With r2SCAN+U, we obtain for the (10-10) face of 4H-Ba<sub>0.5</sub>Sr<sub>0.5</sub>MnO<sub>3</sub> a surface IP of 4.58 eV.
Calculations on Sr<sub>3</sub>Bi<sub>2</sub> (tristrontium dibismuthide) [R-3c] with r2SCAN+rVV10 yield a computed E<sub>gap</sub> of 0.94 eV.
With r2SCAN+U, we obtain for the (110) surface of LiMnVF6 [P42nm] (ending in F over 2 F) a sphere-integrated magnetisation of the outermost manganese atoms of 4.18 μ_B and a sphere-integrated magnetisation of the outermost vanadium atoms of 1.46 μ_B.
Calculations on Fe<sub>4</sub>CoLa<sub>2</sub>Sr<sub>3</sub>O<sub>15</sub> [R-3m] with r2SCAN+U yield an abs(C<sub>Q</sub>) for Co of 114 MHz and a max. NQR freq. (Co) of 24.4 MHz.
With r²SCAN, we obtain for FeB4 on ZnO(0001) an interface energy per unit area of 0.24 J/m².
Calculations on a Pm-on-Sb substitution in ScSb<sub>3</sub>Te<sub>6</sub> [R-3m] (in the growth that favours it most) with r2SCAN+rVV10 with HSE06 band edges yield a defect formation energy of the +2 charge state for E<sub>F</sub> at the valence band edge of 1.41 eV and a defect formation energy of the 0 charge state for E<sub>F</sub> at the valence band edge of 0.43 eV.
Calculations on AlCa<sub>2</sub>Ge [Amm2] with r²SCAN yield an incompressibility of 46 GPa.
With PET-OMAD-S (machine-learned potential), we obtain for SnHf<sub>2</sub> [I4/mmm] a mean atomic volume of 21.3 Å^3/atom.